Computed values

r²SCAN gives cubic Sc-Mg-Ir compound ScMgIr2 (No. 225) a bare intraband plasma frequency ħω_p of 7.18 eV, a lowest bulk plasmon energy of 12.27 eV, a Q_LSP (−ε′/ε″) at 633 nm of 0.49, a solar-weighted absorptance of an optically thick sample of 36 %, a T_vis of a 10 nm film of 35 % and an average interband contribution to Im(ε) in the 800–2500 nm range of 11.
r²SCAN predicts that tetragonal yttrium scandium magnesium carbide (YSc2MgC) (No. 123) has a bare intraband plasma frequency ħω_p of 2.32 eV, a lowest unscreened intraband plasma energy over electric-field directions of 1.51 eV, a lowest bulk plasmon energy of 12.52 eV, a solar-weighted absorptance of an optically thick sample of 53 %, a T_vis of a 10 nm film of 27 % and a spectral extent of optical hyperbolicity of 0.00 eV.
r²SCAN gives tetragonal Rh-Ir compound Rh3Ir (No. 123) a bare intraband plasma frequency ħω_p of 9.20 eV, a lowest unscreened intraband plasma energy over electric-field directions of 8.98 eV, a lowest bulk plasmon energy of 9.02 eV, a Q_LSP (−ε′/ε″) at 633 nm of 1.0, a solar-weighted absorptance of an optically thick sample of 17 % and a T_vis of a 10 nm film of 9 %.
r²SCAN gives orthorhombic yttrium rhodium iridium boride (Y2Rh4IrB4) (No. 69) a bare intraband plasma frequency ħω_p of 3.13 eV, a lowest unscreened intraband plasma energy over electric-field directions of 2.75 eV, a lowest bulk plasmon energy of 13.86 eV, a solar-weighted absorptance of an optically thick sample of 47 %, a T_vis of a 10 nm film of 24 % and a spectral extent of optical hyperbolicity of 0.00 eV.
r²SCAN gives cubic Ce-Mg-Sn compound Ce6Mg23Sn (No. 225) a bare intraband plasma frequency ħω_p of 1.85 eV, a lowest bulk plasmon energy of 11.12 eV, a Q_LSP (−ε′/ε″) at 633 nm of 0.33, a solar-weighted absorptance of an optically thick sample of 35 %, a T_vis of a 10 nm film of 24 % and an average interband contribution to Im(ε) in the 800–2500 nm range of 51.
r2SCAN+rVV10 predicts that trigonal bismuth platinum telluride (BiPtTe) (No. 156) has a bare intraband plasma frequency ħω_p of 5.89 eV, a lowest unscreened intraband plasma energy over electric-field directions of 4.69 eV, a lowest bulk plasmon energy of 17.79 eV, a solar-weighted absorptance of an optically thick sample of 37 %, a T_vis of a 10 nm film of 16 % and a spectral extent of optical hyperbolicity of 0.00 eV.
r²SCAN predicts that monoclinic nickel zinc arsenide (Ni2ZnAs) (No. 14) has a bare intraband plasma frequency ħω_p of 3.08 eV, a lowest unscreened intraband plasma energy over electric-field directions of 2.74 eV, a lowest bulk plasmon energy of 18.32 eV, a Q_LSP (−ε′/ε″) at 633 nm of 0.01, a solar-weighted absorptance of an optically thick sample of 44 % and a T_vis of a 10 nm film of 26 %.
r²SCAN predicts that tetragonal Zr-Ag compound ZrAg4 (No. 87) has a bare intraband plasma frequency ħω_p of 3.33 eV, a lowest unscreened intraband plasma energy over electric-field directions of 2.83 eV, a lowest bulk plasmon energy of 9.74 eV, a Q_LSP (−ε′/ε″) at 633 nm of 0.24, a solar-weighted absorptance of an optically thick sample of 43 % and a T_vis of a 10 nm film of 27 %.
r²SCAN gives TiNb6V (Cmmm) a bare intraband plasma frequency ħω_p of 5.70 eV, a lowest unscreened intraband plasma energy over electric-field directions of 5.27 eV, a lowest bulk plasmon energy of 10.49 eV, a Q_LSP (−ε′/ε″) at 633 nm of 0.24, a solar-weighted absorptance of an optically thick sample of 32 % and a T_vis of a 10 nm film of 22 %.
r²SCAN predicts that orthorhombic Mo-Rh-Pt compound MoRhPt (No. 44) has a bare intraband plasma frequency ħω_p of 6.60 eV, a lowest unscreened intraband plasma energy over electric-field directions of 4.49 eV, a solar-weighted absorptance of an optically thick sample of 32 %, a T_vis of a 10 nm film of 7 %, a spectral extent of optical hyperbolicity of 0.00 eV and an average interband contribution to Im(ε) in the 800–2500 nm range of 43.
r²SCAN gives tetragonal Sr2Pt4Ge3Sb (No. 115) a bare intraband plasma frequency ħω_p of 4.53 eV, a lowest unscreened intraband plasma energy over electric-field directions of 2.45 eV, a lowest bulk plasmon energy of 14.24 eV, a Q_LSP (−ε′/ε″) at 633 nm of 0.52, a solar-weighted absorptance of an optically thick sample of 39 % and a T_vis of a 10 nm film of 33 %.
r2SCAN+rVV10 gives orthorhombic GeTaS3 (No. 62) a bare intraband plasma frequency ħω_p of 2.17 eV, a lowest unscreened intraband plasma energy over electric-field directions of 0.48 eV, a lowest bulk plasmon energy of 0.93 eV, a width of the transparent region above the plasmon frequency of 0.00 eV, a solar-weighted absorptance of an optically thick sample of 65 % and a T_vis of a 10 nm film of 55 %.
r²SCAN gives Lu6Cu23 (Fm-3m) a bare intraband plasma frequency ħω_p of 4.02 eV, a lowest bulk plasmon energy of 13.10 eV, a Q_LSP (−ε′/ε″) at 633 nm of 0.82, a solar-weighted absorptance of an optically thick sample of 28 %, a T_vis of a 10 nm film of 33 % and an average interband contribution to Im(ε) in the 800–2500 nm range of 51.
r²SCAN gives orthorhombic Sc-Pd-In compound Sc6Pd2In (No. 71) a bare intraband plasma frequency ħω_p of 1.48 eV, a lowest unscreened intraband plasma energy over electric-field directions of 1.32 eV, a lowest bulk plasmon energy of 12.54 eV, a Q_LSP (−ε′/ε″) at 633 nm of 0.28, a solar-weighted absorptance of an optically thick sample of 43 % and a T_vis of a 10 nm film of 31 %.
r²SCAN gives hexagonal Ag-Ga-Al compound Ag2GaAl3 (No. 194) a bare intraband plasma frequency ħω_p of 6.65 eV, a lowest unscreened intraband plasma energy over electric-field directions of 5.04 eV, a lowest bulk plasmon energy of 13.56 eV, a Q_LSP (−ε′/ε″) at 633 nm of 1.1, a solar-weighted absorptance of an optically thick sample of 18 % and a T_vis of a 10 nm film of 11 %.
r²SCAN gives tetragonal Sr-Au-Zn-Sn compound SrAuZnSn2 (No. 119) a bare intraband plasma frequency ħω_p of 4.83 eV, a lowest unscreened intraband plasma energy over electric-field directions of 4.02 eV, a lowest bulk plasmon energy of 12.09 eV, a solar-weighted absorptance of an optically thick sample of 43 %, a T_vis of a 10 nm film of 18 % and a spectral extent of optical hyperbolicity of 0.00 eV.
r²SCAN gives tetragonal Y-Mg-Rh-Ga compound Y2MgRh4Ga3 (No. 115) a bare intraband plasma frequency ħω_p of 4.09 eV, a lowest unscreened intraband plasma energy over electric-field directions of 3.72 eV, a lowest bulk plasmon energy of 13.39 eV, a Q_LSP (−ε′/ε″) at 633 nm of 0.17, a solar-weighted absorptance of an optically thick sample of 39 % and a T_vis of a 10 nm film of 24 %.
r²SCAN gives orthorhombic Ca-Pd-Sn compound CaPdSn6 (No. 38) a bare intraband plasma frequency ħω_p of 5.13 eV, a lowest unscreened intraband plasma energy over electric-field directions of 4.14 eV, a lowest bulk plasmon energy of 13.26 eV, a Q_LSP (−ε′/ε″) at 633 nm of 0.72, a solar-weighted absorptance of an optically thick sample of 25 % and a T_vis of a 10 nm film of 16 %.
r²SCAN gives monoclinic La-Ru-Al compound La2Ru2Al3 (No. 12) a bare intraband plasma frequency ħω_p of 3.02 eV, a lowest unscreened intraband plasma energy over electric-field directions of 2.38 eV, a lowest bulk plasmon energy of 13.71 eV, a Q_LSP (−ε′/ε″) at 633 nm of 0.08, a solar-weighted absorptance of an optically thick sample of 42 % and a T_vis of a 10 nm film of 24 %.
r²SCAN gives orthorhombic yttrium niobium nitride (YNb2N4) (No. 63) a bare intraband plasma frequency ħω_p of 2.65 eV, a lowest unscreened intraband plasma energy over electric-field directions of 1.33 eV, a lowest bulk plasmon energy of 14.29 eV, a solar-weighted absorptance of an optically thick sample of 63 %, a T_vis of a 10 nm film of 44 % and a spectral extent of optical hyperbolicity of 0.55 eV.
r²SCAN predicts that rhombohedral Mg-Ag-Au-Zn compound MgAgAu4Zn2 (No. 166) has a bare intraband plasma frequency ħω_p of 8.14 eV, a lowest unscreened intraband plasma energy over electric-field directions of 7.29 eV, a Q_LSP (−ε′/ε″) at 633 nm of 1.5, a solar-weighted absorptance of an optically thick sample of 18 %, a T_vis of a 10 nm film of 28 % and a spectral extent of optical hyperbolicity of 0.00 eV.
r²SCAN predicts that tetragonal La-Ni-Ga-Al compound La2Ni3Ga4Al (No. 115) has a bare intraband plasma frequency ħω_p of 3.93 eV, a lowest unscreened intraband plasma energy over electric-field directions of 2.47 eV, a lowest bulk plasmon energy of 13.60 eV, a Q_LSP (−ε′/ε″) at 633 nm of 0.27, a solar-weighted absorptance of an optically thick sample of 41 % and a T_vis of a 10 nm film of 32 %.
r²SCAN predicts that orthorhombic nickel copper boride (Ni12CuB5) (No. 71) has a bare intraband plasma frequency ħω_p of 2.68 eV, a lowest unscreened intraband plasma energy over electric-field directions of 2.32 eV, a lowest bulk plasmon energy of 17.06 eV, a Q_LSP (−ε′/ε″) at 633 nm of 0.41, a solar-weighted absorptance of an optically thick sample of 34 % and a T_vis of a 10 nm film of 22 %.
r²SCAN predicts that hexagonal Sc-Ni-Cu compound ScNi2Cu3 (No. 191) has a bare intraband plasma frequency ħω_p of 4.69 eV, a lowest unscreened intraband plasma energy over electric-field directions of 4.46 eV, a Q_LSP (−ε′/ε″) at 633 nm of 0.13, a solar-weighted absorptance of an optically thick sample of 34 %, a T_vis of a 10 nm film of 24 % and a spectral extent of optical hyperbolicity of 0.00 eV.